Calculations on N on O's site next to N on O's site in monoclinic ZrO2 [P21/c] with HSE yield a complex binding energy for Fermi energy at mid-gap (positive if bound) of -0.04 eV, a complex binding energy for Fermi energy at the conduction band edge (positive if bound) of -0.21 eV and a complex binding energy for neutral defects (positive if bound) of 1.82 eV.